First-principles data

Crystal	Space group	Theory	Convex hull distance ΔE_hull [meV atom⁻¹]	E_coh [eV atom⁻¹]	Mass density [g/cm^3]
Pd2SrF8	C2/m, no. 12	DFT-r2SCAN	89	3.72	4.53